- AgAuO2 [P21/c], Au vacancy: r2SCAN with HSE06 band edges (remark: further charges may be stable) trap level E_t − E_v (+/−) 0.27 eV, trap depth E_c − E_t (+/−) 1.55 eV